Computed values

Calculations on electrons in AgCu2PSe4 (I-42m) with r2SCAN with spin–orbit coupling (remark: The undoped crystal's own electrons and holes change the coefficient by 10 μV/K or more up to 10¹⁹ per cm³ at 900 K, and the second set's often at heavier doping and lower temperature too. Those values hang on the gap, and on giving electrons and holes the same relaxation time. r2SCAN usually makes a gap too narrow. HSE06 gives these bands a gap of 1.22 eV) yield a thermopower at 300 K for a doping level of 1e+18 cm⁻³ of -207 μV K⁻¹, a thermopower at 300 K for a doping level of 1e+19 cm⁻³ of -75 μV K⁻¹, a thermopower at 300 K for a doping level of 1e+20 cm⁻³ of -68 μV K⁻¹ and a thermopower at 300 K for a doping level of 1e+21 cm⁻³ of -38 μV K⁻¹.

Calculations on holes in MgSeO3·2H2O (P21/c) with HSE06 with spin–orbit coupling (remark: The holes are so heavy that they may hop rather than move in bands, which the calculation assumes) yield a thermopower at 300 K for a doping level of 1e+18 cm⁻³ of 698 μV K⁻¹, a thermopower at 300 K for a doping level of 1e+19 cm⁻³ of 500 μV K⁻¹, a thermopower at 300 K for a doping level of 1e+20 cm⁻³ of 305 μV K⁻¹ and a thermopower at 300 K for a doping level of 1e+21 cm⁻³ of 132 μV K⁻¹.

Calculations on electrons as charge carriers in Ba3(AsO4)2 (barium arsenate) (R-3m, rhombohedral) with HSE06 with spin–orbit coupling yield a thermopower at 300 K for a doping level of 1e+18 cm⁻³ of -378 μV K⁻¹, a thermopower at 300 K for a doping level of 1e+19 cm⁻³ of -190 μV K⁻¹ and a thermopower at 300 K for a doping level of 1e+20 cm⁻³ of -58 μV K⁻¹.

Calculations on electrons as charge carriers in Ba3SrN2F2 (Cm, monoclinic) with r2SCAN with spin–orbit coupling yield a thermopower at 300 K for a doping level of 1e+18 cm⁻³ of -521 μV K⁻¹, a thermopower at 300 K for a doping level of 1e+19 cm⁻³ of -327 μV K⁻¹, a thermopower at 300 K for a doping level of 1e+20 cm⁻³ of -154 μV K⁻¹ and a thermopower at 300 K for a doping level of 1e+21 cm⁻³ of -39 μV K⁻¹.

With r2SCAN with spin–orbit coupling, we obtain for electrons in Ga2SbP (P-4m2) (remark: The undoped crystal's own electrons and holes change the coefficient by 10 μV/K or more up to 10¹⁸ per cm³ at 600 K and up to 10¹⁹ at 900 K, and the second set's often at heavier doping and lower temperature too. Those values hang on the gap, and on giving electrons and holes the same relaxation time. r2SCAN usually makes a gap too narrow. HSE06 gives these bands a gap of 0.68 eV) a thermopower at 300 K for a doping level of 1e+18 cm⁻³ of -274 μV K⁻¹, a thermopower at 300 K for a doping level of 1e+19 cm⁻³ of -148 μV K⁻¹ and a thermopower at 300 K for a doping level of 1e+20 cm⁻³ of -56 μV K⁻¹.

With r2SCAN with spin–orbit coupling, we obtain for hole-type charge carriers in YbB6 (ytterbium hexaboride) (Pm-3m, cubic) (remark: The undoped crystal's own electrons and holes change the coefficient by 10 μV/K or more up to 10²¹ per cm³ at 300 K, up to 10²¹ at 600 K and up to 10²¹ at 900 K, and the second set's often at heavier doping and lower temperature too. Those values, of which some even have their sign reversed, hang on the gap, and on giving electrons and holes the same relaxation time. r2SCAN usually makes a gap too narrow; The holes are so heavy that they may hop rather than move in bands, which the calculation assumes) a thermopower at 300 K for a doping level of 1e+18 cm⁻³ of -121 μV K⁻¹, a thermopower at 300 K for a doping level of 1e+19 cm⁻³ of -121 μV K⁻¹, a thermopower at 300 K for a doping level of 1e+20 cm⁻³ of -123 μV K⁻¹ and a thermopower at 300 K for a doping level of 1e+21 cm⁻³ of -132 μV K⁻¹.

Calculations on electrons as charge carriers in AlSiSe3 (P-31m, trigonal) with HSE06 with spin–orbit coupling yield a thermopower at 300 K for a doping level of 1e+18 cm⁻³ of -277 μV K⁻¹, a thermopower at 300 K for a doping level of 1e+19 cm⁻³ of -110 μV K⁻¹ and a thermopower at 300 K for a doping level of 1e+20 cm⁻³ of -62 μV K⁻¹.

With HSE06 with spin–orbit coupling, we obtain for electrons as charge carriers in C2H3CuN4S (P2_1/c, monoclinic) (remark: The electrons are so heavy that they may hop rather than move in bands, which the calculation assumes) a thermopower at 300 K for a doping level of 1e+18 cm⁻³ of -760 μV K⁻¹, a thermopower at 300 K for a doping level of 1e+19 cm⁻³ of -561 μV K⁻¹, a thermopower at 300 K for a doping level of 1e+20 cm⁻³ of -362 μV K⁻¹ and a thermopower at 300 K for a doping level of 1e+21 cm⁻³ of -161 μV K⁻¹.

Calculations on hole-type charge carriers in BaGa2O3S (Imm2, orthorhombic) with r2SCAN with spin–orbit coupling (remark: The holes are so heavy that they may hop rather than move in bands, which the calculation assumes) yield a thermopower at 300 K for a doping level of 1e+18 cm⁻³ of 737 μV K⁻¹, a thermopower at 300 K for a doping level of 1e+19 cm⁻³ of 539 μV K⁻¹, a thermopower at 300 K for a doping level of 1e+20 cm⁻³ of 340 μV K⁻¹ and a thermopower at 300 K for a doping level of 1e+21 cm⁻³ of 138 μV K⁻¹.

Calculations on electrons as charge carriers in litharge (lead(II) oxide) with r2SCAN with spin–orbit coupling yield a thermopower at 300 K for a doping level of 1e+18 cm⁻³ of -424 μV K⁻¹, a thermopower at 300 K for a doping level of 1e+19 cm⁻³ of -230 μV K⁻¹ and a thermopower at 300 K for a doping level of 1e+20 cm⁻³ of -76 μV K⁻¹.

With r2SCAN with spin–orbit coupling, we obtain for electrons in zinc-blende InSb (F-43m) (remark: The undoped crystal's own electrons and holes change the coefficient by 10 μV/K or more up to 10¹⁸ per cm³ at 600 K and up to 10¹⁹ at 900 K, and the second set's often at heavier doping and lower temperature too. Those values hang on the gap, and on giving electrons and holes the same relaxation time. r2SCAN can close a real gap. HSE06 gives these bands a gap of 0.12 eV) a thermopower at 300 K for a doping level of 1e+18 cm⁻³ of -68 μV K⁻¹ and a thermopower at 300 K for a doping level of 1e+19 cm⁻³ of -33 μV K⁻¹.

Calculations on electrons as charge carriers in YNbPt2Sn2 (Pmn2_1, orthorhombic) with HSE06 with spin–orbit coupling yield a thermopower at 300 K for a doping level of 1e+18 cm⁻³ of -527 μV K⁻¹, a thermopower at 300 K for a doping level of 1e+19 cm⁻³ of -331 μV K⁻¹, a thermopower at 300 K for a doping level of 1e+20 cm⁻³ of -154 μV K⁻¹ and a thermopower at 300 K for a doping level of 1e+21 cm⁻³ of -52 μV K⁻¹.

With r2SCAN with spin–orbit coupling, we obtain for hole-type charge carriers in AgInSnS4 (Imma, orthorhombic) (remark: The undoped crystal's own electrons and holes change the coefficient by 10 μV/K or more up to 10¹⁹ per cm³ at 900 K, and the second set's often at heavier doping and lower temperature too. Those values hang on the gap, and on giving electrons and holes the same relaxation time. r2SCAN usually makes a gap too narrow. HSE06 gives these bands a gap of 1.45 eV) a thermopower at 300 K for a doping level of 1e+18 cm⁻³ of 680 μV K⁻¹, a thermopower at 300 K for a doping level of 1e+19 cm⁻³ of 482 μV K⁻¹, a thermopower at 300 K for a doping level of 1e+20 cm⁻³ of 291 μV K⁻¹ and a thermopower at 300 K for a doping level of 1e+21 cm⁻³ of 117 μV K⁻¹.

With HSE06 with spin–orbit coupling, we obtain for hole-type charge carriers in Y2CrO6 (C2/c, monoclinic) a thermopower at 300 K for a doping level of 1e+18 cm⁻³ of 756 μV K⁻¹, a thermopower at 300 K for a doping level of 1e+19 cm⁻³ of 557 μV K⁻¹, a thermopower at 300 K for a doping level of 1e+20 cm⁻³ of 361 μV K⁻¹ and a thermopower at 300 K for a doping level of 1e+21 cm⁻³ of 175 μV K⁻¹.

With r2SCAN with spin–orbit coupling, we obtain for holes in BaAu2P4 (Fddd) (remark: The undoped crystal's own electrons and holes change the coefficient by 10 μV/K or more up to 10¹⁸ per cm³ at 600 K and up to 10¹⁹ at 900 K, and the second set's often at heavier doping and lower temperature too. Those values hang on the gap, and on giving electrons and holes the same relaxation time. r2SCAN usually makes a gap too narrow. HSE06 gives these bands a gap of 0.74 eV) a thermopower at 300 K for a doping level of 1e+18 cm⁻³ of 522 μV K⁻¹, a thermopower at 300 K for a doping level of 1e+19 cm⁻³ of 324 μV K⁻¹, a thermopower at 300 K for a doping level of 1e+20 cm⁻³ of 130 μV K⁻¹ and a thermopower at 300 K for a doping level of 1e+21 cm⁻³ of 21 μV K⁻¹.

With r2SCAN with spin–orbit coupling, we obtain for electrons as charge carriers in Zn2SnF6 (P-31m, trigonal) a thermopower at 300 K for a doping level of 1e+18 cm⁻³ of -419 μV K⁻¹, a thermopower at 300 K for a doping level of 1e+19 cm⁻³ of -227 μV K⁻¹ and a thermopower at 300 K for a doping level of 1e+20 cm⁻³ of -77 μV K⁻¹.

Calculations on electrons as charge carriers in ThOSe (thorium oxyselenide) (P4/nmm, tetragonal) with r2SCAN with spin–orbit coupling yield a thermopower at 300 K for a doping level of 1e+18 cm⁻³ of -415 μV K⁻¹, a thermopower at 300 K for a doping level of 1e+19 cm⁻³ of -224 μV K⁻¹ and a thermopower at 300 K for a doping level of 1e+20 cm⁻³ of -74 μV K⁻¹.

Calculations on hole-type charge carriers in Al2GeTe4 (I-4, tetragonal) with HSE06 with spin–orbit coupling yield a thermopower at 300 K for a doping level of 1e+18 cm⁻³ of 579 μV K⁻¹, a thermopower at 300 K for a doping level of 1e+19 cm⁻³ of 381 μV K⁻¹, a thermopower at 300 K for a doping level of 1e+20 cm⁻³ of 188 μV K⁻¹ and a thermopower at 300 K for a doping level of 1e+21 cm⁻³ of 39 μV K⁻¹.

Calculations on electrons as charge carriers in Heusler LiAg2In (Fm-3m, cubic) with r2SCAN with spin–orbit coupling (remark: The undoped crystal's own electrons and holes change the coefficient by 10 μV/K or more up to 10²¹ per cm³ at 300 K, up to 10²¹ at 600 K and up to 10²¹ at 900 K, and the second set's often at heavier doping and lower temperature too. Those values, of which some even have their sign reversed, hang on the overlap, and on giving electrons and holes the same relaxation time. r2SCAN can close a real gap) yield a thermopower at 300 K for a doping level of 1e+18 cm⁻³ of 0 μV K⁻¹, a thermopower at 300 K for a doping level of 1e+19 cm⁻³ of 0 μV K⁻¹, a thermopower at 300 K for a doping level of 1e+20 cm⁻³ of 0 μV K⁻¹ and a thermopower at 300 K for a doping level of 1e+21 cm⁻³ of 0 μV K⁻¹.

With r2SCAN with spin–orbit coupling, we obtain for hole-type charge carriers in NaTi2(PO4)3 (sodium titanium phosphate) (R-3c, rhombohedral) a thermopower at 300 K for a doping level of 1e+18 cm⁻³ of 596 μV K⁻¹, a thermopower at 300 K for a doping level of 1e+19 cm⁻³ of 398 μV K⁻¹, a thermopower at 300 K for a doping level of 1e+20 cm⁻³ of 207 μV K⁻¹ and a thermopower at 300 K for a doping level of 1e+21 cm⁻³ of 60 μV K⁻¹.

With r2SCAN with spin–orbit coupling, we obtain for hole-type charge carriers in RbBe2(BO3)F2 (RBBF) (R32, rhombohedral) a thermopower at 300 K for a doping level of 1e+18 cm⁻³ of 723 μV K⁻¹, a thermopower at 300 K for a doping level of 1e+19 cm⁻³ of 525 μV K⁻¹, a thermopower at 300 K for a doping level of 1e+20 cm⁻³ of 327 μV K⁻¹ and a thermopower at 300 K for a doping level of 1e+21 cm⁻³ of 135 μV K⁻¹.

Calculations on hole-type charge carriers in BaCuP (P6_3/mmc, hexagonal) with r2SCAN with spin–orbit coupling (remark: The undoped crystal's own electrons and holes change the coefficient by 10 μV/K or more up to 10²⁰ per cm³ at 300 K, up to 10²¹ at 600 K and up to 10²¹ at 900 K, and the second set's often at heavier doping and lower temperature too. Those values, of which some even have their sign reversed, hang on the overlap, and on giving electrons and holes the same relaxation time. r2SCAN can close a real gap. HSE06 gives these bands no gap) yield a thermopower at 300 K for a doping level of 1e+18 cm⁻³ of -1 μV K⁻¹, a thermopower at 300 K for a doping level of 1e+19 cm⁻³ of -1 μV K⁻¹, a thermopower at 300 K for a doping level of 1e+20 cm⁻³ of 1 μV K⁻¹ and a thermopower at 300 K for a doping level of 1e+21 cm⁻³ of 20 μV K⁻¹.

Calculations on hole-type charge carriers in orthorhombic magnesium silicon nitride with r2SCAN with spin–orbit coupling yield a thermopower at 300 K for a doping level of 1e+18 cm⁻³ of 643 μV K⁻¹, a thermopower at 300 K for a doping level of 1e+19 cm⁻³ of 446 μV K⁻¹, a thermopower at 300 K for a doping level of 1e+20 cm⁻³ of 253 μV K⁻¹ and a thermopower at 300 K for a doping level of 1e+21 cm⁻³ of 99 μV K⁻¹.

With HSE06 with spin–orbit coupling, we obtain for holes in zinc-blende GaP (F-43m) a thermopower at 300 K for a doping level of 1e+18 cm⁻³ of 502 μV K⁻¹, a thermopower at 300 K for a doping level of 1e+19 cm⁻³ of 310 μV K⁻¹, a thermopower at 300 K for a doping level of 1e+20 cm⁻³ of 147 μV K⁻¹ and a thermopower at 300 K for a doping level of 1e+21 cm⁻³ of 42 μV K⁻¹.